Computed values

Crystal, Space group, System, Theory, Lowest ω_opt(Γ) (< 0 if imaginary) [1/cm]
orthorhombic TaYN2O, #26, -, SevenNet-0 (machine-learned potential), 73.93
tetragonal CuPd4, #139, -, HSE06, 76.46
In3As2, R-3m, -, PET-OMat-S (machine-learned potential), 36.12
tetragonal NbCo2Si2, #139, "(100) in-plane biaxial strain of +2.4%, no out-of-plane cell relaxation", GGA-PBEsol, 131.7
tetragonal W5HfTa2, #115, -, HSE06, 114.7
tetragonal fluorine, #87, P = 0.5 GPa, r2SCAN+D3(BJ), -76.64
Li3Lu2ScPt3Pb3, Imm2, -, PET-OMAD-S (machine-learned potential), 32.67
GeS2, Ibam, -, LDA, 83.16